{"compound": "Zn2HgSe2Te", "space_group": "Cm", "system": "+0.75% shear strain between [100] and [010]", "method": "PET-MAD-S 1.6 (machine-learned potential)", "energy relative to the unstrained cell [meV/atom]": 0.132, "shear stress [GPa]": 0.170}
{"compound": "Zn2Cd2Se3Te", "space_group": "Pm, no. 6", "system": "strained +4.5% in shear between [001] and [010]", "method": "Stillinger-Weber (force field)", "energy relative to the unstrained cell [meV/atom]": 5.309, "shear stress [GPa]": 1.408}
{"compound": "ScRbO2", "space_group": "P63/mmc, no. 194", "system": "+2% [1-100] uniaxial strain, lateral dimensions fixed", "method": "PET-OMAD-S (machine-learned potential)", "energy relative to the unstrained cell [meV/atom]": 3.694, "uniaxial stress, positive in tension [GPa]": 4.027}
{"compound": "wurtzite SiC", "system": "uniaxial [1-100] strain of -1.6%", "method": "DFT-r2SCAN", "energy relative to the unstrained cell [meV/atom]": 4.327, "uniaxial stress, positive in tension [GPa]": -8.348}
{"compound": "PbCa2Cl6", "space_group": "P-31m, no. 162", "system": "under biaxial strain of -1.5% in the (0001) plane", "method": "rev-vdW-DF2", "energy relative to the unstrained cell [meV/atom]": 2.189, "mean in-plane stress, positive in tension [GPa]": -0.758}
{"compound": "LuZnPO", "space_group": "R-3m", "system": "+2.4% uniaxial strain along [0001]", "method": "MACE-MPA-0 (machine-learned potential)", "energy relative to the unstrained cell [meV/atom]": 4.445, "uniaxial stress, positive in tension [GPa]": 3.607}
{"compound": "β-cristobalite SiO2", "space_group": "I-42d, no. 122", "system": "under biaxial strain of +2.4% in the (100) plane", "method": "DFT-r2SCAN", "energy relative to the unstrained cell [meV/atom]": 4.812, "mean in-plane stress, positive in tension [GPa]": 2.432}
{"compound": "Ga3AlRb4Si2Ge2", "space_group": "Imm2, no. 44", "system": "uniaxial [001] strain of +1.6%", "method": "DFT-PBEsol", "energy relative to the unstrained cell [meV/atom]": 2.121, "uniaxial stress, positive in tension [GPa]": 1.444}
{"compound": "Fe2ThSi2", "space_group": "I4/mmm, no. 139", "system": "uniaxial [100] strain of -1.2%", "method": "PET-OMat-S (machine-learned potential)", "energy relative to the unstrained cell [meV/atom]": 1.469, "uniaxial stress, positive in tension [GPa]": -2.408}
{"compound": "SnO", "space_group": "Pmn21, no. 31", "system": "under biaxial strain of -1% in the (001) plane", "method": "rVV10", "energy relative to the unstrained cell [meV/atom]": 0.623, "mean in-plane stress, positive in tension [GPa]": -0.506}
{"compound": "WZn3N4", "space_group": "I-42m, no. 121", "system": "under biaxial strain of -1% in the (100) plane", "method": "DFT-r2SCAN", "energy relative to the unstrained cell [meV/atom]": 1.595, "mean in-plane stress, positive in tension [GPa]": -2.060}
{"compound": "BiCdSrF", "space_group": "P4/nmm, no. 129", "system": "uniaxial [110] strain of +2%", "method": "DFT-r2SCAN", "energy relative to the unstrained cell [meV/atom]": 1.207, "uniaxial stress, positive in tension [GPa]": 0.778}
{"compound": "Pd5V", "space_group": "Cmmm, no. 65", "system": "under biaxial strain of -0.8% in the (100) plane", "method": "PET-OMat-S (machine-learned potential)", "energy relative to the unstrained cell [meV/atom]": 1.230, "mean in-plane stress, positive in tension [GPa]": -1.689}
{"compound": "AlCr4CuSe8", "space_group": "F-43m, no. 216", "system": "uniaxial [110] strain of -2%", "method": "PET-OMat-S (machine-learned potential)", "energy relative to the unstrained cell [meV/atom]": 2.369, "uniaxial stress, positive in tension [GPa]": -1.806}
{"compound": "HP3-SiS2", "system": "uniaxial [110] strain of +2.25%", "method": "DFT-PBEsol", "energy relative to the unstrained cell [meV/atom]": 0.865, "uniaxial stress, positive in tension [GPa]": 0.579}
{"compound": "BiScO4", "space_group": "Cmmm, no. 65", "system": "under biaxial strain of +1% in the (010) plane", "method": "MACE-MPA-0 (machine-learned potential)", "energy relative to the unstrained cell [meV/atom]": 2.878, "mean in-plane stress, positive in tension [GPa]": 3.327}